First-principles data

HSE gives trigonal Ag25 Bi3 O18 in No. 147 a calculated E$_{g}$^dir of 1.17 eV, a calculated band-gap energy (incl. SOC) of 1.09 eV and a calculated minimum direct band gap with spin-orbit coupling of 1.16 eV.

HSE gives PON in I212121 a calculated E$_{g}$^dir of 7.25 eV.

HSE gives monoclinic C$_{4}$H$_{8}$CuN$_{2}$O$_{4}$ in No. 14 a calculated E$_{g}$^dir of 4.14 eV.

HSE predicts that tetragonal H7 Na3 Ru1 in No. 136 has a calculated E$_{g}$^dir of 4.00 eV and a calculated band-gap energy (incl. SOC) of 3.97 eV.

HSE predicts that AuGeP in Cc has a calculated E$_{g}$^dir of 0.99 eV.

HSE gives C13H15Cl2NO3Ru in P-1 a calculated E$_{g}$^dir of 3.99 eV and a calculated band-gap energy (incl. SOC) of 3.90 eV.

r²SCAN gives AgCu2F6 in P21/c a calculated E$_{g}$^dir of 0.72 eV.

HSE predicts that K2Bi2PaS6 in C2/m has a calculated E$_{g}$^dir of 2.12 eV.